First-principles data

Zr5Si3S (space group P63/mcm) by r²SCAN -> ρλ along the worst axis 36.9 ×10⁻¹⁶ Ω m²
MnFePd4Al8 (space group P2/m) by GGA-PBEsol -> E_f -0.63 eV per atom
Y2IrPt3Si4 (space group P-4m2) by r²SCAN -> Fermi-level density of states 0.37 per eV per atom
PdSnIn2 (space group Cmmm) by HSE06 -> lowest zone-center optical phonon frequency (negative if imaginary) -46.10 cm^-1
1T-titanium disulphide, -2% uniaxial strain along [11-20] by rVV10 -> lowest zone-center optical phonon frequency (negative if imaginary) 119.6 cm^-1
Cd2Sn2Sb3P (space group C2), holes by HSE06 + SOC -> thermoelectric power at 600 K and a carrier density of 1e+18 cm⁻³ 221 μV K⁻¹, thermoelectric power at 600 K and a carrier density of 1e+19 cm⁻³ 299 μV K⁻¹, thermoelectric power at 600 K and a carrier density of 1e+20 cm⁻³ 145 μV K⁻¹, thermoelectric power at 600 K and a carrier density of 1e+21 cm⁻³ 56 μV K⁻¹
cobalt-molybdenum-boron amorphous alloy (73 at.% Co, 6 at.% Mo and 21 at.% B) by r²SCAN (remark: a learned potential made the glass) -> density ρ 8.497 g/cc, mean coordination 12.115, average bond length d_avg 2.413 Å, formation energy 0.046 eV per atom
C15H16O2 (space group P2_1) by r²SCAN+rVV10 -> electron effective mass for density of states calculations 6.4 m₀, effective conduction band density of states (300 K) 4.1e+20 cm^-3, energy separation to the next conduction band 0.01 eV, effective mass of a hole (m*h) 17 m₀, valence-band density-of-states effective mass 19 m₀, effective density of states in the valence band at room temperature 2.1e+21 cm^-3
ZnBe3Te4 (space group P-43m) by r²SCAN -> atomic volume 24.1 Å3/atom
Au5InP (space group P4/mmm) by AM05 -> atomic volume 17.9 Å3/atom
BaCaAsI (space group R3m) by r²SCAN+rVV10 -> E(VB) − E(VB−1) 0.00 eV
Cu5SnP (space group P4/mmm) by r²SCAN -> ratio of absorption cross-section to particle volume for a small sphere suspended in water at wavelengths of 400 to 700 nm 14 μm²/μm³, ratio of absorption cross-section to particle volume for a small sphere suspended in water at wavelengths of 700 to 1350 nm 8.5 μm²/μm³
HfIrGa5 (space group P4/mmm) by SevenNet-l3i5 (machine-learned potential) (remark: doubtful: it relaxed to a cell whose proportions differ from the given one's by over 8%) -> modulus of rigidity (Hill average) 18.95 GPa, isotropic Young's modulus in the Voigt–Reuss–Hill (VRH) scheme 53.70 GPa, C11 154.5 GPa, C12 60.35 GPa, C13 100.2 GPa, C33 144.9 GPa
TaSi2(10-10)/HgF2(110) interface by r²SCAN+rVV10 (remark: this method failed a lab check: work of separation) -> work of separation 3.59 J m-2
defect chalcopyrite CdGa2S4 (space group I-4), electrons by r²SCAN + SOC -> thermoelectric power at room temperature and a carrier density of 1e+18 cm⁻³ -311 μV K⁻¹, thermoelectric power at room temperature and a carrier density of 1e+19 cm⁻³ -134 μV K⁻¹, thermoelectric power at room temperature and a carrier density of 1e+20 cm⁻³ -36 μV K⁻¹
SrHfSi3O9 (space group P-6c2), missing Sr atom (v_{Sr}), in the growth that favours it most by r²SCAN with HSE06 band edges (remark: further charges may be stable) -> formation energy for EF in the middle of the band gap 1.17 eV
Bi6OsO12 (space group P-1), (20-1) surface by r²SCAN (remark: perhaps lowered by a distortion) -> surface energy γ 0.35 J m-2
NbIrSi (space group Pnma) by r²SCAN (remark: may be too low, without LO-TO splitting) -> maximum phonon frequency 448 cm^-1
Cu3Au-type TiPt3, Mn in dilute solid solution by r²SCAN (remark: it replaces Ti; with a chemical potential of -3.2 eV for the replaced atom) -> E_sol relative to the pure solute element -2.47 eV
lanthanum lutetium oxide (space group P-6m2) by r²SCAN (remark: without LO-TO splitting) -> highest phonon wavenumber at q = 0 (without LO–TO splitting) 633 cm^-1
Ca2Ga2Si (space group C2/m) by r²SCAN (remark: metallic, and in good metals electrons carry most of the heat) -> B/G ratio 1.30, longitudinal wave velocity 5.49 km s⁻¹, transverse speed of sound 3.38 km s⁻¹, mean sound velocity vm 3.73 km s⁻¹, Debye temperature TD 389 K, κL,min 0.84 W/mK
CrCoGe (space group P6_3/mmc) by LDA -> magnetization M 0.58 μB/atom
LiSrGaP2 (space group C2/m) by r²SCAN -> energy above hull (E_hull) 59 meV atom⁻¹, energy of cohesion 3.51 eV per atom, density ρ 3.58 g/cc
Y2PTe (space group R3m) by r²SCAN+rVV10 -> 4d-projected electron count per Y site in the occupied bands 2.1, 3p-projected electron count per P site in the occupied bands 3.9, DOS-weighted average of E − EF over occupied P 3p states -3.14 eV, 5s-projected electron count per Te site in the occupied bands 1.7, DOS-weighted average of E − EF over occupied Te 5s states -11.93 eV, 5p-projected electron count per Te site in the occupied bands 4.6
hcp samarium metal (space group P6_3/mmc) by r²SCAN -> NN Sm–Sm separation 3.63 Å
CrGa4 (space group Im-3m) by r²SCAN -> Cr-projected mean phonon frequency 317 cm^-1, Ga-projected mean phonon frequency 156 cm^-1
Hf4Co2Cd5 (space group P2/m) by r²SCAN -> density ρ 10.81 g/cc, decomposition energy (negative if stable) 39 meV atom⁻¹, energy of cohesion 3.80 eV per atom, total density of states (TDOS) at EF 0.56 per eV per atom
Mg3NiIn3Ge2 (space group P-62m) by r²SCAN -> elastic stiffness C11 115 GPa, elastic stiffness C12 55.3 GPa, elastic stiffness C13 41.4 GPa, elastic stiffness C33 103 GPa, elastic stiffness C44 26.9 GPa
CZGeS (space group P-42m) by PET-OMAD-S (machine-learned potential) -> lowest zone-center optical phonon frequency (negative if imaginary) 73.22 cm^-1
β-trisilicon tetranitride (space group P6_3/m), substitutional As on the Si site (As_{Si}) by HSE06 -> transition level ε(1+/1-) measured from the VBM 3.15 eV, transition level ε(1+/1-) measured down from the CBM 2.61 eV, transition level ε(1-/3-) measured from the VBM 4.93 eV, transition level ε(1-/3-) measured down from the CBM 0.84 eV
Li2USe3 (space group Cmmm) by r²SCAN -> splitting between the top valence band and the next same-spin band 0.01 eV
Na2Pa2USe6 (space group C2/m) by r²SCAN+rVV10 -> atomic volume 27.8 Å3/atom